First-principles data

crystal, space group, functional, effective density of states in the valence band at 300 K [per cm³], ΔE to next VB (same spin) [eV], energy distance to the opposite-spin VBM [eV]
NiN₆H₁₂O₄, "C2/m, no. 12", r2SCAN+U+rVV10, 3e+20, 0.08, 1.08
(NH₄)₂Ni(H₂P₂O₇)₂·2H₂O, "P1̄, no. 2", r2SCAN+U+rVV10, 7.5e+20, 0.19, 0.06
HgK₂Cs₃F₉, "P3̄m1, no. 164", r2SCAN, 7.5e+20, 0.00, 0.10
Pu₃FeBa₄O₁₂, "P1̄, no. 2", r2SCAN+U, 3e+20, 0.00, 0.30